Li1 Po3 Sr1 (Cmcm) / r²SCAN / formation enthalpy: -0.98 eV per atom
Ge1 Mg1 Sr1 (P-6m2) / PET-OMat-S (machine-learned potential) / formation enthalpy: -0.40 eV per atom
Pu1 Ru1 Y2 (P4/mmm) / GGA-PBE / formation enthalpy: -0.13 eV per atom
O6 Re1 Sr2 Ti1 (P4/mcc) / r2SCAN+U / formation enthalpy: -2.94 eV per atom
Cu12 La7 O36 Sr5 (P-42m) / r²SCAN / formation enthalpy: -1.98 eV per atom
B6 Rh9 Sr2 (P6/mmm) / r²SCAN / formation enthalpy: -0.57 eV per atom
Ge1 Mn1 O3 Th2 (P4/nmm) / r²SCAN / formation enthalpy: -2.90 eV per atom
Ti1 Zn3 (Fm-3m) / PET-OMat-S (machine-learned potential) / formation enthalpy: -0.09 eV per atom
Cl1 H3 O1 (R3m) / GGA-PBE / formation enthalpy: -0.90 eV per atom
N2 Nb1 Ta1 (P4/mmm) / MACE-MPA-0 (machine-learned potential) / formation enthalpy: -0.91 eV per atom
Al1 Ga1 In1 Sb3 (Imm2) / PET-OMAD-S (machine-learned potential) / formation enthalpy: -0.10 eV per atom
Cl1 H1 K2 (P4/mbm) / GGA-PBE / formation enthalpy: -1.00 eV per atom